triclinic C$_{10}$H$_{10}$N$_8$Ni (#2); r2SCAN+rVV10; formation energy: 0.09 eV per atom
antimony(0001)/scandium disilicate (110) (thortveitite structure) stack; r2SCAN+rVV10; spacing: 2.58 Å
monoclinic V$_2$Zr$_2$C$_3$ (#12); r²SCAN; nearest neighbours (V–C): 2.01 Å; nearest neighbours (Zr–C): 2.29 Å
triclinic Mo$_2$MnO$_8$ (#2); r2SCAN+U+rVV10; vibrational free energy (50 K): 78 meV/atom; vibrational free energy (100 K): 77 meV/atom; vibrational free energy (200 K): 69 meV/atom; vibrational free energy (298 K): 55 meV/atom; vibrational free energy (600 K): -24 meV/atom; vibrational free energy (1000 K): -181 meV/atom